Simulation summary

Within MACE-MPA-0 (machine-learned potential), MgZr3P (Pm-3m) is found to have a longitudinal acoustic velocity (polycrystalline average) of 5.372 km s⁻¹, a transverse acoustic velocity v_T in polycrystalline form of 2.761 km s⁻¹ and a θ_D^el of 321.2 K.
Within r2SCAN+rVV10, tetragonal C24H20AsI (I-4, tetragonal) is found to have an I NQCC (absolute value) of 66.1 MHz and a highest NQR transition frequency for I of 19.8 MHz.
rhombohedral IrPb2AgO6 (R3, rhombohedral) was studied in r2SCAN meta-GGA, where its electronic density of states N(E_F) with SO coupling equals 0.44 per eV per atom.
Within DFT (PBEsol), monoclinic Hf2GePtS8 (C2/m, monoclinic) (on the lattice of Hf2SnPtS8) is found to have a theoretical VBM–CBM gap of 0.22 eV.
tetragonal InCu2Sc2 (P4/mbm, tetragonal) was studied in r2SCAN meta-GGA, where its bulk modulus B equals 94 GPa.
Within r2SCAN meta-GGA, trigonal Zn4MgS5 (P3m1, trigonal) is found to have a crystal density of 3.67 g/cm³, a formation energy ΔE_cp relative to the most competing phases of 18 meV per atom and an E_coh of 3.34 eV atom⁻¹.
Within r2SCAN meta-GGA, hexagonal NiMoP (P-62m, hexagonal) is found to have a bulk modulus B of 256 GPa.
K4Os2OCl10 (I4/mmm) was studied in r2SCAN shifted to the HSE06 gap + SOC, where its n_⊥c (λ = 589 nm) equals 1.91 and its refractive index at 589 nm for light polarized along c equals 4.83.